At the HSE level, monoclinic InAl$_3$N$_3$Sb (No. 8) shows a unit cell volume (Z = 2) of 258.5 Å³ and a volume per atom of 16.16 Å³.